Calculated properties

According to r2SCAN+rVV10, BaCu2S2 (barium copper sulfide) [Pnma] has a cell volume V of 378.8 Å³, a number of atoms in the cell of 20 and a volume per atom of 18.94 Å³. At the GGA-PBEsol level, Cr2Ti3Hf2N7 (chromium titanium hafnium nitride) [R3m] shows a cell volume V (hexagonal axes) of 405.2 Å³ and a number of formula units Z of 3. According to GGA-PBE, ordered Si0.25Ge0.75O2 [Pmmm] has a cell volume V of 110.6 Å³ and a number of atoms in the cell of 12. At the r²SCAN level, Ti12SnSb3 [Pmmm] shows a cell volume V (Z = 1) of 287.4 Å³. At the SevenNet-0+D3(BJ) (machine-learned potential) level, HfSnO4 (hafnium tin oxide) [Cmmm] shows a cell volume V (Z = 2) of 149.6 Å³. At the r2SCAN+D3(BJ)-ATM level, HfWTi2O8 (hafnium tungsten titanium oxide) [Cmmm] shows a cell volume V of 266.8 Å³, a number of atoms in the cell of 24 and a volume per atom of 11.12 Å³. At the MACE-MPA-0 (machine-learned potential) level, PbMg2S3 (lead magnesium sulfide) [P3m1] shows a cell volume V (Z = 1) of 161.9 Å³. According to r²SCAN, NbNi4 [Imma] has a cell volume V (20 atoms) of 235.4 Å³. According to r²SCAN, FrAuH3 (francium gold hydride) [I4/mmm] has a cell volume V of 397.4 Å³ and a number of formula units Z of 4. At the GGA-PBEsol level, RbCaF3 [P4/mbm] shows a cell volume V (Z = 2) of 173.2 Å³. According to GGA-PBE, LaTiNO2 [Imma] has a cell volume V (20 atoms) of 249.4 Å³ and a volume per atom of 12.47 Å³. According to r2SCAN+D3(BJ), NaCl-type calcium telluride has a cell volume V of 255.2 Å³ and a number of atoms in the cell of 8.